First-principles data

BaTiGe3O9 [P-6c2] was studied in r²SCAN+rVV10, where its formation energy from the elements equals -2.44 eV/atom.
Within r²SCAN+rVV10, SiBiPo3 [R-3] is found to have a formation energy from the elements of -0.07 eV/atom.
TiSnO4 [P2/c] was studied in r²SCAN, where its formation energy from the elements equals -2.58 eV/atom.
TiMoB4 [Immm] was studied in r²SCAN, where its formation energy from the elements equals -0.74 eV/atom.